Simulation summary

With DFT-r2SCAN, we obtain for MgAlSc8Cd2Zn4 [P2/m] a volume of the unit cell of 320.8 Å³ and a number of atoms in the cell of 16.
Calculations on Sr3CaS4 [Cmmm] with DFT (LDA) yield a volume of the unit cell (16 atoms) of 396.8 Å³ and a volume per atom of 24.80 Å³.